First-principles data

Calculations on Cu4In3Bi (space group Pmm2) with r2SCAN+SOC yield a density of electronic states g(E) within roughly 0.4 eV on either side of the Fermi level of 0.358 states/eV per atom.
Calculations on NaBS4O14 (space group P21/c, No. 14) with r²SCAN yield an electric field gradient Vzz at Na of 0.53 ×10²¹ V/m², an EFG asymmetry parameter η at the Na site of 0.96, an absolute value of the nuclear quadrupole coupling constant of sodium of 1.34 MHz, a highest ν_NQR(Na) of 0.768 MHz, an electric field gradient Vzz at B of -0.33 ×10²¹ V/m² and an EFG asymmetry parameter η at the B site of 0.71.
With r²SCAN, we obtain for SrMgS4 (space group I222, No. 23) an average electron effective mass of 0.52 m_e.
Calculations on Cs4Ca4SbPAs2 (space group I4mm, No. 107) with rSCAN yield a calculated band gap of 1.98 eV.
With r²SCAN, we obtain for SrPdIn2Ge (space group I4mm, No. 107) an imaginary part of the interband dielectric function at 0.5 eV of 17, an imaginary part of the interband dielectric function at 0.75 eV of 11, an imaginary part of the interband dielectric function at 1 eV of 9.4, an imaginary part of the interband dielectric function at 1.25 eV of 12, an imaginary part of the interband dielectric function at 1.5 eV of 17 and an imaginary part of the interband dielectric function at 2 eV of 27.
Calculations on InSbSe2 (space group R-3m, No. 166) (300 K) with r2SCAN+rVV10 (remark: metallic, and in good metals electrons carry most of the heat; the lattice part leaves out scattering by electrons, so may be too high) yield a κL along a in a single 100 nm grain of 1.2 W m⁻¹ K⁻¹, an intragranular κ_lat along the b axis (grain size 100 nm) of 1.2 W m⁻¹ K⁻¹ and a κL ∥ c (within one 100 nm grain) of 0.84 W m⁻¹ K⁻¹.
With HSE06, we obtain for C14H12O4S (space group Cc) a calculated band gap of 3.54 eV.
Calculations on the (11-20) facet of Ir2CoPt (space group R3m, No. 160) (film thickness 6.7 Å) with PBEsol+DMFT yield a calculated band gap of 0.00 eV.
Calculations on ScNiIrGa (space group I-4m2, No. 119) with r²SCAN yield an occupation n_4s per Ga atom of 1.2, a barycentre of the filled part of the Ga 4s band referenced to the Fermi energy of -7.53 eV, an occupation n_4p per Ga atom of 2.5 and a barycentre of the filled part of the Ga 4p band referenced to the Fermi energy of -3.82 eV.
With r²SCAN, we obtain for Rb2RhO4 (space group C2/m) a calculated minimum direct band gap of 0.31 eV.
With PET-MAD-S 1.6 (machine-learned potential), we obtain for IrPdCuGa (space group F-43m, No. 216) a shear modulus (VRH average) of 65.10 GPa, a VRH Young's modulus of 176.8 GPa, an elastic modulus C11 of 250.9 GPa, an elastic modulus C12 of 185.7 GPa, an elastic modulus C44 of 103.1 GPa and a Poisson's ratio from the Hill-averaged bulk and shear moduli of 0.358.
With r2SCAN+U, we obtain for MgCdPu2O8 (space group Cmmm, No. 65) a volume of 13.1 Å^3/atom.
Calculations on AlSiP (space group R3m, No. 160) with r2SCAN + SOC yield an undoped a-axis Seebeck coefficient at 900 K of -290 uV/K and an undoped thermopower at 900 K with ∇T along c of -192 uV/K.
Calculations on the O vacancy in M-type TbTaO4 (Wyckoff position 8f (0.24, 0.47, 0.21), at the chemical potential limit most favorable to the defect) with r2SCAN with HSE06 band edges yield a formation energy (charge +2, Fermi level at VBM) of -5.54 eV, a formation energy (charge +1, Fermi level at VBM) of -2.12 eV, a formation energy (charge 0, Fermi level at VBM) of 1.72 eV, a formation energy (charge -1, Fermi level at VBM) of 6.83 eV and a formation energy (charge -2, Fermi level at VBM) of 12.42 eV.
Calculations on InAlPAs (space group Pmm2, No. 25) with PET-OMAD-S (machine-learned potential) yield an average κL at 300 K of 21.32 W m⁻¹ K⁻¹ and an average lattice thermal conductivity of the isotopically pure crystal at 300 K of 21.37 W m⁻¹ K⁻¹.
Calculations on Ca2NbWN5 (space group Cmc21, No. 36) (300 K) with r²SCAN yield a lattice heat conductivity of 4.7 W m⁻¹ K⁻¹, a lattice contribution to thermal conductivity in the isotopically pure limit of 4.7 W m⁻¹ K⁻¹, a lattice contribution to the thermal conductivity with 100 nm grains of 3.7 W m⁻¹ K⁻¹, a lattice thermal diffusivity of 2.0 mm²/s, a CV per unit volume of 2.29 MJ/(m³ K) and an anharmonic linewidth/frequency (heat-capacity-weighted, %) of 2.3.